Compound & Symmetry & Theory & Energy above the convex hull [meV atom⁻¹] & Cohesive energy of the solid [eV/atom] & Total DOS at the Fermi energy [per eV per atom] & Band value of the electronic specific heat coefficient [mJ/(mol K²)] & Theoretical density [g cm⁻³] & Formation energy with SOC [eV/atom] \\
\hline
CsPdPb₂ intermetallic & Cmcm, #63 & DFT (r2SCAN) & 2 & 2.95 & 0.39 & 3.72 & 8.17 & -0.355 \\